First-principles data

compound & space group & theory & result \\
\hline
Pd$_5$SnSb & P4/mmm, no. 123 & r2SCAN meta-GGA & interband ε2 (0.5 eV) 60; interband ε2 (0.75 eV) 60; interband ε2 (1 eV) 41; interband ε2 (1.25 eV) 32; interband ε2 (1.5 eV) 31; interband ε2 (2 eV) 19 \\
Y2Pd3CuGe4 & P-4m2 & r2SCAN meta-GGA & interband ε2 (0.5 eV) 54; interband ε2 (0.75 eV) 36; interband ε2 (1 eV) 26; interband ε2 (1.25 eV) 20; interband ε2 (1.5 eV) 20; interband ε2 (2 eV) 9.8 \\
Ti$_2$NiGa & P4/mmm, no. 123 & r2SCAN meta-GGA & interband ε2 (3 eV) 18; interband ε2 (5 eV) 11 \\
Sc$_4$GeTeSe$_2$ & P2/m, no. 10 & r2SCAN meta-GGA & interband ε2 (0.5 eV) 7.4; interband ε2 (0.75 eV) 6.1; interband ε2 (1 eV) 11; interband ε2 (1.25 eV) 9.9; interband ε2 (1.5 eV) 9.2; interband ε2 (2 eV) 11 \\
Sc$_2$NbRu$_5$Si$_2$ & P4/mbm, no. 127 & r2SCAN meta-GGA & interband ε2 (3 eV) 26; interband ε2 (5 eV) 14 \\
Pd$_2$AuIn & Pmma, no. 51 & r2SCAN meta-GGA & interband ε2 (3 eV) 9.1; interband ε2 (5 eV) 6.0 \\
Rb$_2$NaCdF$_6$ & Fm$\bar{3}$m, no. 225 & r2SCAN meta-GGA & interband ε2 (0.5 eV) 0.80; interband ε2 (0.75 eV) 0.00; interband ε2 (1 eV) 1.0; interband ε2 (1.25 eV) 4.5; interband ε2 (1.5 eV) 0.56; interband ε2 (2 eV) 0.32 \\
Mg$_5$Pd$_3$Ag & P6$_3$/mcm, no. 193 & r2SCAN meta-GGA & interband ε2 (0.5 eV) 128; interband ε2 (0.75 eV) 44; interband ε2 (1 eV) 20; interband ε2 (1.25 eV) 10; interband ε2 (1.5 eV) 6.9; interband ε2 (2 eV) 5.6 \\